Within r2SCAN, Ni4Ga4Si4H (space group R3m) (no spin) is found to have a cell volume per atom of 13.0 A^3/atom.
tetragonal AuCsBr3 perovskite was studied in HSE06+SOC, where its intrinsic Seebeck coefficient at 600 K with DOS scattering equals 130 uV/K and its intrinsic Seebeck coefficient at 900 K with DOS scattering equals 33 uV/K.
K5Ni3N3 (space group P-62m) was studied in r2SCAN, where its formation enthalpy equals -0.15 eV per atom.
Zn$_{2}$TeSe (space group R3m) was studied in r2SCAN+SOC (remark: The undoped crystal's own electrons and holes change the coefficient by 10 μV/K or more up to 10¹⁸ per cm³ at 900 K, and the second set's often at heavier doping and lower temperature too. Those values hang on the gap, and on giving electrons and holes the same relaxation time. r2SCAN usually makes a gap too narrow. HSE06 gives these bands a gap of 1.26 eV), where its σ$_{aa}$/τ at zero doping and T = 600 K equals 0.0011 ×10¹⁸ per Ω m s, its σ$_{aa}$/τ at zero doping and T = 900 K equals 0.027 ×10¹⁸ per Ω m s, its ratio of c-axis electrical conductivity to relaxation time at 600 K without doping equals 0.00068 ×10¹⁸ per Ω m s and its ratio of c-axis electrical conductivity to relaxation time at 900 K without doping equals 0.017 ×10¹⁸ per Ω m s.
CB electrons in Sn$_{2}$GeF$_{6}$ (space group P$\bar{1}$) was studied in r2SCAN+SOC, where its peak thermoelectric power factor per relaxation time at room temperature equals 7.3 ×10¹⁰ W/(m K² s), its peak thermoelectric power factor per relaxation time at 600 K equals 19 ×10¹⁰ W/(m K² s) and its peak thermoelectric power factor per relaxation time at 900 K equals 26 ×10¹⁰ W/(m K² s).
Within r2SCAN+U, ramsdellite MnO2 (space group Pnma) is found to have a density of 4.83 g/cm³ and a decomposition energy (negative if stable) of -67 meV atom⁻¹. In the lab, MnO2 (Pnma) shows a density of 4.83 g/cm³ (ramsdellite, measured specific gravity).
SnGeSe2 (space group Pmc21) (at 300 K) was studied in r2SCAN+rVV10, where its lattice contribution to the thermal conductivity equals 2.0 W/(m K), its monoisotopic lattice thermal conductivity equals 2.0 W/(m K), its κ$_{L}$ at 100 nm grain size equals 1.5 W/(m K), its phonon thermal diffusivity D$_{ph}$ equals 1.2 mm²/s, its heat capacity at constant volume (C$_{v}$) equals 1.58 MJ/(m³ K) and its heat-capacity-weighted phonon–phonon linewidth in per cent of frequency equals 1.8.
C$_{15}$H$_{13}$N$_{5}$O (space group P$\bar{1}$) was studied in r2SCAN+rVV10 shifted to the HSE06 gap, where its index of refraction at 31° to the a-axis for a wavelength of 589 nm equals 1.70, its RI at 589 nm (vibration direction 54° from b) equals 1.79 and its n(589 nm) at 41° from c equals 1.85.
Y$_{2}$O$_{3}$ (yttrium(III) oxide) (space group Pbcn) (P = 10 GPa) was studied in HSE06, where its calculated min. direct gap equals 6.075 eV. Experiment gives Y2O3 (Ia-3) at ambient pressure a band gap of 5.6 eV (approximate value).
Within r2SCAN+rVV10, CrZrS$_{2}$Br$_{2}$ (space group Pmm2) is found to have a total magnetic moment per atom of 0.50 μB/atom.
Within r2SCAN+rVV10, amorphous As39Se42S19 (remark: a learned potential made the glass; its conductivities tend to be high) is found to have a 300 K min. thermal conductivity (Cahill-Pohl) of 0.28 W/(m K), a Cahill-Pohl minimum thermal conductivity at high temperature of 0.28 W/(m K), a speed of sound (longitudinal) of 2.27 km/s and a transverse elastic wave velocity of 1.20 km/s.
Ba$_{2}$HgP$_{2}$ (space group I4/mmm) was studied in PBEsol, where its minimum optical phonon frequency ω$_{min}$ at the Γ point (imaginary modes negative) equals 36.21 cm^-1.
Within PBEsol, SrCaNb$_{2}$O$_{6}$ (space group P4/mmm) (periodic 1/1 multilayer) is found to have a density of states N(E) averaged over approximately E$_{F}$ ± 0.4 eV of 0.248 states/eV per atom, an isotropic shear modulus μ (Hill approximation) of 77.03 GPa, a Hill-averaged Young's modulus of 203.7 GPa, an isotropic Poisson ratio (VRH) of 0.322, a longitudinal wave speed c$_{L}$ in a polycrystal of 7.435 km/s and an aggregate shear-wave velocity V$_{S}$ of 3.808 km/s.
amorphous Si77Ca23 oxide was studied in r2SCAN+rVV10 (remark: a learned potential made the glass), where its harmonic vibrational heat capacity per unit mass at 500 K equals 0.939 J/g·K and its harmonic vibrational heat capacity per unit mass at 600 K equals 0.995 J/g·K.
Within r2SCAN, MoFe$_{2}$B$_{4}$ (space group Immm) is found to have a largest local moment of 1.92 Bohr magnetons, a magnetisation μ$_{0M}$ of 0.00 T, an abs(P(E$_{F}$)) of 0.00 % and an energy advantage of parallel spin alignment over the best alternative arrangement of -86 meV per magnetic atom.
Within r2SCAN+rVV10, Tl2ZnSiTe4 (space group I-42m) is found to have a total magnetic moment per atom of 0.00 μB/atom.
Within r2SCAN, from the optical spectrum, YHfN$_{2}$ (space group Fd$\bar{3}$m) is found to have an intraband plasma energy ħω_p of 5.75 eV.
Sr5Al5Si (space group P-6m2) was studied in r2SCAN, where its product of resistivity and electron mean free path along the least favourable axis equals 41.0 ×10⁻¹⁶ Ω m².
Co2TiSi (space group Fm-3m) was studied in r2SCAN, where its cohesion energy equals 5.37 eV per atom.
Within r2SCAN, LaYSc$_{2}$S$_{4}$ (space group P2/m) is found to have an EFG tensor eigenvalue V$_{zz}$ for La of -3.12 ×10²¹ V/m², an asymmetry parameter η of the La EFG tensor of 0.68, a La quadrupolar coupling magnitude of 15.5 MHz, a max. NQR freq. (La) of 3.17 MHz, an EFG tensor eigenvalue V$_{zz}$ for Y of -1.27 ×10²¹ V/m² and an asymmetry parameter η of the Y EFG tensor of 0.09.
Zn(N$_{3}$)$_{2}$ (zinc azide) (space group C2) was studied in HSE06, where its calculated band gap equals 4.98 eV.
Within HSE06, MgAl$_{4}$SiP$_{6}$ (space group I2$_{1}$2$_{1}$2$_{1}$) is found to have a calculated minimum vertical gap between the valence and conduction bands of 2.18 eV.
TiSTe (space group P3m1) (biaxially strained by +3.6% in the (0001) plane, cell otherwise fixed) was studied in rev-vdW-DF2, where its density of states N(E) averaged over approximately E$_{F}$ ± 0.2 eV equals 0.513 states/eV per atom, its strain energy E$_{s}$ equals 19.75 meV atom⁻¹ and its half-trace of the in-plane stress tensor (compression negative) equals 3.893 GPa.
Within r2SCAN, La2Sc4As2S (space group Cm) (-0.8% biaxial strain in the (001) plane) is found to have a strain energy E$_{s}$ of 1.081 meV atom⁻¹ and a half-trace of the in-plane stress tensor (compression negative) of -0.879 GPa.